Simulation summary

When LaGdCu2O2Se2 (space group P4mm, tetragonal) is calculated with r2SCAN, the number of 4p electrons per selenium atom in filled states is 4.8 and the occupied Se 4p band centre relative to the VBM is -3.66 eV.
We ran r2SCAN on ScMg3Pd6 (space group P21/m, monoclinic) and found that its number of 3d electrons per scandium atom in filled states is 1.7, its occupied Sc 3d band centre relative to EF is -2.72 eV, its number of 4d electrons per palladium atom in filled states is 9.5 and its occupied Pd 4d band centre relative to EF is -3.07 eV.
We ran r2SCAN on La3Ni2Si4 (space group C2/m, monoclinic) and found that its number of 3p electrons per silicon atom in filled states is 3.0 and its occupied Si 3p band centre relative to EF is -2.65 eV.
We ran r²SCAN+rVV10 on ZnGe2F6 (space group C2/c) and found that its number of 3d electrons per zinc atom in filled states is 10, its occupied Zn 3d band centre relative to the VBM is -4.57 eV, its number of 4s electrons per germanium atom in filled states is 1.7, its occupied Ge 4s band centre relative to the VBM is -3.69 eV, its number of 4p electrons per germanium atom in filled states is 1.0 and its occupied Ge 4p band centre relative to the VBM is -2.94 eV.
We ran r2SCAN on TiIrPdAl (space group I-4m2, tetragonal) and found that its number of 3p electrons per aluminum atom in filled states is 2.4 and its occupied Al 3p band centre relative to EF is -4.02 eV.
When H (space group Pa-3, cubic) is calculated with r²SCAN+rVV10, the number of 1s electrons per hydrogen atom in filled states is 1.0 and the occupied H 1s band centre relative to the VBM is -0.48 eV.
We ran r2SCAN on MnFe (space group Imma, orthorhombic) and found that its number of 3d electrons per manganese atom in filled states is 5.7, its occupied Mn 3d band centre relative to EF is -2.87 eV, its number of 3d electrons per iron atom in filled states is 6.7 and its occupied Fe 3d band centre relative to EF is -2.95 eV.
When Na2Mn2PdO6 (space group C2/m, monoclinic) is calculated with r²SCAN+U, the number of 3d electrons per manganese atom in filled states is 4.9, the occupied Mn 3d band centre relative to the VBM is -3.67 eV, the number of 4d electrons per palladium atom in filled states is 7.9, the occupied Pd 4d band centre relative to the VBM is -4.25 eV, the number of 2p electrons per oxygen atom in filled states is 5.0 and the occupied O 2p band centre relative to the VBM is -3.46 eV.
When La2AgMnSe5 (space group Cmcm, orthorhombic) is calculated with r2SCAN, the number of 4d electrons per silver atom in filled states is 9.7, the occupied Ag 4d band centre relative to EF is -4.18 eV, the number of 5d electrons per lanthanum atom in filled states is 1.8, the number of 4f electrons per lanthanum atom in filled states is 0.2, the occupied La 4f band centre relative to EF is -2.06 eV and the number of 3d electrons per manganese atom in filled states is 5.3.
When CeFe2TiO6 (space group P21/c, monoclinic) is calculated with r²SCAN+U, the number of 5d electrons per cerium atom in filled states is 1.4, the occupied Ce 5d band centre relative to the VBM is -4.49 eV, the number of 4f electrons per cerium atom in filled states is 0.9, the occupied Ce 4f band centre relative to the VBM is -2.43 eV, the number of 3d electrons per iron atom in filled states is 6.1 and the occupied Fe 3d band centre relative to the VBM is -3.54 eV.
When Sr3SnS4 (space group Pmm2, orthorhombic) is calculated with r²SCAN+rVV10, the number of 5s electrons per tin atom in filled states is 1.9, the occupied Sn 5s band centre relative to the VBM is -5.77 eV, the number of 5p electrons per tin atom in filled states is 1.7, the number of 3p electrons per sulfur atom in filled states is 5.2 and the occupied S 3p band centre relative to the VBM is -2.71 eV.
When YAg6Al2 (space group P4/mmm, tetragonal) is calculated with r2SCAN, the number of 4d electrons per yttrium atom in filled states is 2.1, the occupied Y 4d band centre relative to EF is -1.94 eV, the number of 4d electrons per silver atom in filled states is 9.8, the occupied Ag 4d band centre relative to EF is -5.04 eV, the number of 3p electrons per aluminum atom in filled states is 2.6 and the occupied Al 3p band centre relative to EF is -2.81 eV.